Within r²SCAN+U, Mn2Si2O7 in C2/m, No. 12 is found to have a net magnetization of 0.00 μB/atom.